Calculated properties

r²SCAN+rVV10 shifted to the HSE06 gap run on monoclinic lanthanum bromide (La2Br5) (P21/m) finished: calculated absorption edge offset above E_g = 0.18 eV, direct optical absorption onset E_onset at 10 μm⁻¹ = 1.50 eV, direct absorption coefficient at 589 nm = 6.7 per μm, limiting efficiency of a 0.5-micrometre-thick solar cell based on the direct absorption spectrum = 26.3 %
r²SCAN+U+rVV10 shifted to the HSE06 gap run on triclinic barium silver manganese bromide (BaAg2MnBr8) (P-1) finished: calculated absorption edge offset above E_g = 0.07 eV, direct optical absorption onset E_onset at 10 μm⁻¹ = 1.07 eV, direct absorption coefficient at 589 nm = 22 per μm, limiting efficiency of a 0.5-micrometre-thick solar cell based on the direct absorption spectrum = 28.7 %
r²SCAN+rVV10 shifted to the HSE06 gap run on monoclinic AgIBr4 (C2/c) finished: calculated absorption edge offset above E_g = 0.04 eV, direct optical absorption onset E_onset at 10 μm⁻¹ = 2.66 eV, direct absorption coefficient at 589 nm = 0.00 per μm, limiting efficiency of a 0.5-micrometre-thick solar cell based on the direct absorption spectrum = 12.9 %
r²SCAN shifted to the HSE06 gap+SOC run on orthorhombic radium lead sulfide (Ra3PbS4) (Pmmm) finished: calculated absorption edge offset above E_g = 0.10 eV, direct optical absorption onset E_onset at 10 μm⁻¹ = 2.49 eV, direct absorption coefficient at 589 nm = 0.00 per μm, limiting efficiency of a 0.5-micrometre-thick solar cell based on the direct absorption spectrum = 15.6 %